Q: What does DFT-r2SCAN give for InPd$_{2}$Y$_{2}$ (P4/mbm, tetragonal)?
A: The energy width ΔE of the hyperbolic window is 0.00 eV and the average imaginary part of the interband relative permittivity (800–2500 nm) is 40.

Q: What does SCAN give for SrLi$_{2}$GeS$_{3}$Se (Cm, monoclinic) (in the Li$_{2}$BaGeS$_{3}$Se lattice)?
A: The computed min. direct gap is 2.357 eV.

Q: What does DFT-r2SCAN give for SnAu$_{3}$Ag (Cmcm, orthorhombic)?
A: The DOS at the Fermi level (SOC included) is 0.28 per eV per atom.

Task: estimate the PET-OMat-S (machine-learned potential) result for RhAl3S6 (R-3) (-0.8% uniaxial strain along [0001]).
Answer: energy difference ΔE with respect to the unstrained lattice 0.377 meV/atom and uniaxial tensile stress (negative in compression) -0.879 GPa